First-principles data

r2SCAN gives HgCu$_{2}$SiTe$_{2}$S$_{2}$ in C2, no. 5 (absolute temperature 300 K) a frequency at 50% cumulative lattice thermal conductivity for 100 nm grains of 32 cm-1 and a frequency at 90% cumulative lattice thermal conductivity for 100 nm grains of 84 cm-1.
r2SCAN with HSE06 band edges gives a substitutional Li impurity at the Mg site (Li$_\text{Mg}$) in magnesium metasilicate perovskite (remark: further charges may be stable) a number of unpaired electrons in the 0 charge state of 1 and a number of unpaired electrons in the -1 charge state of 0.00.
r2SCAN gives Co$_{5}$Fe$_{3}$ in Cmmm, no. 65 an incompressibility of 200 GPa.
PET-OMat-S (machine-learned potential) predicts that Ru$_{2}$MoW$_{3}$ in Cmmm, no. 65 has a lowest zone-center optical phonon frequency (negative if imaginary) of -43.37 cm-1.
HSE06+SOC predicts that ScAuSrTe$_{3}$ in P2$_{1}$/m, no. 11 has a σ/τ at zero doping and T = 300 K of 1.8e-05 ×10¹⁸ per Ω m s, a σ/τ at zero doping and T = 600 K of 0.013 ×10¹⁸ per Ω m s and a σ/τ at zero doping and T = 900 K of 0.14 ×10¹⁸ per Ω m s.
r2SCAN gives Cu$_{3}$PdLa$_{2}$Sb$_{4}$ in P$\bar{4}$m2, no. 115 a La 5d contribution to N(E$_{F}$) in states per eV per La atom of 0.18, a La 4f contribution to N(E$_{F}$) in states per eV per La atom of 0.085, a Pd 4d contribution to N(E$_{F}$) in states per eV per Pd atom of 0.12, a Cu 3d contribution to N(E$_{F}$) in states per eV per Cu atom of 0.065, a Sb 5s contribution to N(E$_{F}$) in states per eV per Sb atom of 0.025 and a Sb 5p contribution to N(E$_{F}$) in states per eV per Sb atom of 0.24.
r2SCAN gives CrNi5Rh6 in Cmmm a chromium electric field gradient (V$_{zz}$) of -1.96 ×10²¹ V/m², a quadrupole asymmetry parameter for chromium of 0.18, a magnitude of the Cr quadrupole coupling constant of 7.11 MHz and a highest-frequency Cr NQR line of 3.58 MHz.
LDA predicts that Ni2VGa in Fm-3m has a Ni spin moment of 0.00 μ_B and a V spin moment of 0.00 μ_B.
r2SCAN+rVV10 gives C$_{6}$H$_{16}$Cl$_{6}$N$_{4}$O$_{4}$Re in P$\bar{1}$, no. 2 a hole effective mass at 13 degrees from the direction perpendicular to the bc plane of 10 mₑ, a hole mass m$_{h}$ at 20 degrees from [011] of 20 mₑ and a hole mass m$_{h}$ at 15 degrees from [01$\bar{1}$] of 35 mₑ.
r2SCAN+rVV10 predicts that the (0 0 1) surface of scandium digermanate (Sc$_{2}$Ge$_{2}$O$_{7}$) in P4$_{3}$2$_{1}$2, no. 96 has a surface energy per unit area of 1.34 J m⁻².
r2SCAN+rVV10 shifted to the HSE06 gap gives PuCdRb$_{2}$S$_{4}$ in P2/m, no. 10 a refractive index at 589 nm nearly parallel to a* of 2.21, a 589 nm refractive index for polarization 3° off the c-axis of 2.28 and a refractive index n$_{b}$ at 589 nm of 2.33.
derived from r2SCAN and from AFQMC on cohesion (with the RPA's size correction) gives Al$_{2}$ZnGeN$_{4}$ in I$\bar{4}$2m, no. 121 a cohesive energy per unit volume (AFQMC) of 0.4585 eV/Å³.